Simulation summary

## C4H12F4O2Se2Sn2 [P-1]
SCAN+rVV10 results
remark: doubtful
mean electron effective mass: 2.01 m_e

## NaBaNdSi3O9 [P212121]
r2SCAN results
mean electron effective mass: 0.47 m_e